{"compound": "HfISe", "space_group": "#59", "method": "r2SCAN", "transparency bandwidth above the lowest plasmon energy [eV]": 0.08, "energy width of the hyperbolic regime [eV]": 1.58, "CIELAB chroma C*ab": 10, "CIELAB lightness": 56, "a*": -4, "color coordinate b*": -9}
{"compound": "tin sesquiselenide", "space_group": "#164", "method": "r2SCAN", "transparency bandwidth above the lowest plasmon energy [eV]": 0.00, "energy width of the hyperbolic regime [eV]": 0.00, "CIELAB chroma C*ab": 0.0, "CIELAB lightness": 68, "a*": 0.00, "color coordinate b*": 0.0}